Computed values

## SrCu2Sb2 (P4/nmm)
r²SCAN results
cell volume: 224.3 Å³
number of atoms in the cell: 10

## ZrTi₂N (C2/m)
PET-MAD-S 1.6 (machine-learned potential) results
cell volume: 121.0 Å³
number of formula units Z: 2
volume per atom: 15.13 Å³

## wurtzite-stannite Cu2CdGeS4 (Pmn21)
r²SCAN+rVV10 results
cell volume (16 atoms): 312.5 Å³

## NbSe₂H (R3m)
SevenNet-0+D3(BJ) (machine-learned potential) results
cell volume (hexagonal axes, Z = 3): 219.0 Å³
volume per atom: 18.25 Å³

## HfSn₃O₈ (P2)
r²SCAN results
cell volume (12 atoms): 143.7 Å³
volume per atom: 11.98 Å³

## CeReSi (P4/nmm)
GGA-PBE results
cell volume (6 atoms): 122.9 Å³

## In6GaSb7 (R3m)
r²SCAN results
cell volume (hexagonal axes, 42 atoms): 1442 Å³
volume per atom: 34.33 Å³

## PbSn₄S₅ (R3̄m)
r²SCAN+SOC results
cell volume (hexagonal axes): 745.9 Å³
number of atoms in the cell: 30